formula  space group  functional  result
Al₄AsNPSb  I4̄  HSE06  unit cell volume 310.3 Å³; number of formula units Z 2
SSb₂Se₂  R3̄m  r2SCAN+D3(BJ)  unit-cell volume (hexagonal axes) 389.8 Å³; number of formula units Z 3
Mg₃SSe₂  Imm2  LDA  unit cell volume 296.3 Å³; number of formula units Z 2; volume per atom 24.69 Å³
Mo₂N₃W  C2/m  r2SCAN  unit cell volume (24 atoms) 241.0 Å³; volume per atom 10.04 Å³
Ga₃O₈RhZn₂  R3̄m  r2SCAN  volume of the conventional unit cell (hexagonal axes, 42 atoms) 440.6 Å³
AsCuO₆V  Cc  SevenNet-l3i5 (machine-learned potential)  cell volume V 488.1 Å³; number of atoms in the cell 36
B1 HfN  -  LDA  conventional cell volume (8 atoms) 89.10 Å³
HfZrCl8  P2  PBE+D3(BJ)  unit cell volume 274.1 Å³; number of formula units Z 1; volume per atom 27.41 Å³
NOP  Cc  MACE-MPA-0 (machine-learned potential)  conventional cell volume (Z = 4) 159.1 Å³
AuC₂MoV  Pnnm  PBE  cell volume V (20 atoms) 232.6 Å³
AlIn₂O₆Sc  P4/mmm  PET-OMAD-S (machine-learned potential)  unit-cell volume 113.9 Å³; number of atoms in the cell 10
Ca₂GaIrRuSi  Pmm2  r2SCAN  unit cell volume 123.8 Å³; number of formula units Z 1
In₃Sc₃Se₈Sn  R3̄m  PBEsol  volume of the conventional unit cell (hexagonal axes) 1148 Å³; number of formula units Z 3
Sr7CaCoFe7O24  R3m  r2SCAN+U  volume of the unit cell (hexagonal axes) 1351 Å³; number of formula units Z 3; volume per atom 11.26 Å³
Zr2TiGeO8  I-42m  r2SCAN  cell volume V 249.8 Å³; number of atoms in the cell 24
PS₃Zn  P1̄  PET-OMat-S+D3(BJ) (machine-learned potential)  conventional cell volume (Z = 2) 206.1 Å³
Ru₂Se₆Sr  P3̄1m  PBEsol  volume of the conventional unit cell 199.6 Å³; number of atoms in the cell 9
ZrNb2  P-3m1  r2SCAN+D4  unit-cell volume 58.29 Å³; number of formula units Z 1; volume per atom 19.43 Å³
SSb₂Te₂  Pnma  vdW-DF3-opt2  cell volume V (20 atoms) 618.2 Å³; volume per atom 30.91 Å³
NiAs-type IrSn  P6₃/mmc  PBEsol  unit-cell volume 76.85 Å³; number of formula units Z 2; volume per atom 19.21 Å³
Cd₂PSb₃Sn₂  C2  PET-OMat-S (machine-learned potential)  volume of the unit cell 536.8 Å³; number of formula units Z 2; volume per atom 33.55 Å³
CGe₂Te₆  C222  PBEsol  cell volume V 687.5 Å³; number of formula units Z 2
Pt9Ag17Sn  R3m  r2SCAN  cell volume (hexagonal axes) 1338 Å³; number of atoms in the cell 81
chalcopyrite CuInS₂  -  LDA  unit cell volume 321.7 Å³; number of atoms in the cell 16
cubic NTa  -  revPBE  unit cell volume (Z = 4) 87.04 Å³
cubic CsGeI3  Pm-3m  AM05  unit-cell volume 205.2 Å³; number of formula units Z 1; volume per atom 41.04 Å³
WV3C4  P-3m1  PBEsol  unit-cell volume 75.50 Å³; number of formula units Z 1
Ga₂In₂P₃Sb  Amm2  HSE06  unit cell volume 400.5 Å³; number of formula units Z 2
CaCs₂S₅Sc₂  R3m  r2SCAN+rVV10  cell volume (hexagonal axes, Z = 3) 759.0 Å³
SeTeZn₂  P4̄m2  PBE  volume of the unit cell 106.0 Å³; number of formula units Z 1
HfMo₅Nb₆  P3m1  r2SCAN  volume of the conventional unit cell (Z = 1) 205.3 Å³; volume per atom 17.11 Å³
Heusler InPd₂Sc  -  LDA  volume of the conventional unit cell 263.9 Å³; number of atoms in the cell 16